Calculated properties

C5H5Br2N3 (Pbcn)
functional: r²SCAN+rVV10
electron occupation of the 4p subshell per bromine atom: 5.0
DOS-weighted average of E − E_VBM over occupied Br 4p states: -3.25 eV

Hf2MoNi (Fm-3m)
functional: r2SCAN
unscreened free-carrier plasma energy ħω_p: 3.62 eV
lowest bulk plasmon energy: 14.96 eV
plasmonic figure of merit −ε′/ε″ at 633 nm: 0.26
solar absorptance of an opaque sample: 37 %
daylight transmission at 10 nm thickness: 25 %
⟨ε2^inter⟩ (800–2500 nm): 62